Simulation summary

Sr2Pt2SbAs3 [No. 38] by PET-OMat-S (machine-learned potential) -> unit cell volume 383.7 Å³, number of atoms in the cell 16
ScAu2AgGa2 [P-3m1] by AM05 -> unit cell volume (Z = 1) 102.8 Å³, volume per atom 17.13 Å³
Sc3FeO [No. 221] by r²SCAN+rVV10 -> unit cell volume (Z = 1) 81.69 Å³
YGaAl2O6 [No. 155] by SevenNet-l3i5 (machine-learned potential) -> unit cell volume (hexagonal axes) 638.7 Å³, number of formula units Z 6
ZnAuAg3 [No. 1] by PET-MAD-S 1.6 (machine-learned potential) -> unit cell volume (15 atoms) 251.9 Å³, volume per atom 16.79 Å³
In4GaAs2Sb3 [No. 119] by GGA-PBE -> unit cell volume 646.8 Å³, number of formula units Z 2, volume per atom 32.34 Å³
Na2GeO3 [Cmc21] by r²SCAN -> unit cell volume 328.8 Å³, number of atoms in the cell 24, volume per atom 13.70 Å³
LaY2Cu [P4/mmm] by r²SCAN -> unit cell volume 112.8 Å³, number of formula units Z 1
copper(II) chloride [No. 15] by r²SCAN+rVV10 -> unit cell volume 252.1 Å³, number of formula units Z 4, volume per atom 21.01 Å³
PuB2C [No. 166] by GGA-PBEsol -> unit cell volume (hexagonal axes) 391.7 Å³, number of atoms in the cell 36
Mg2CdZnS4 [P4/mmm] by SevenNet-l3i5 (machine-learned potential) -> unit cell volume 148.5 Å³, number of formula units Z 1
FeCo2Al4 [I4/mmm] by optB88-vdW -> unit cell volume (14 atoms) 182.0 Å³
TiSi9C10 [No. 115] by r²SCAN+rVV10 -> unit cell volume (20 atoms) 211.4 Å³, volume per atom 10.57 Å³
Ba3PtPd4Au4 [No. 3] by r²SCAN+rVV10 -> unit cell volume 507.8 Å³, number of atoms in the cell 24, volume per atom 21.16 Å³
Na2Li7As3 [No. 139] by GGA-PBEsol -> unit cell volume (Z = 8) 1491 Å³, volume per atom 15.53 Å³
Hf2CrZn [P4/mmm] by HSE -> unit cell volume 70.44 Å³, number of formula units Z 1, volume per atom 17.61 Å³